DFT results

hexagonal actinium bromide (AcBr3) (P6₃/m, no. 176)
functional: self-consistent phonons (a learned potential corrected by PBEsol, on DFT's structure as the potential relaxed it when warm)
temperature above which SCPH gives no imaginary phonon modes (PBEsol-corrected potential): 0.0 K
static ω_min of the cell-doubling modes (SCPH, 300 K, PBEsol-corrected potential): 22 cm⁻¹
static frequency ω of the lowest-lying q = 0 optical phonon at T = 300 K by SCPH on a PBEsol-corrected potential: 55 cm⁻¹
lowest static phonon frequency in the supercell at 300 K from SCPH with a PBEsol-corrected machine-learning potential: 22 cm⁻¹
phonon entropy Sph (300 K, SCPH, PBEsol-corrected machine-learning force field): 180.8 J/(mol K)
SCPH phonon free energy at 300 K using a machine-learned potential corrected to PBEsol: -61.8 meV per atom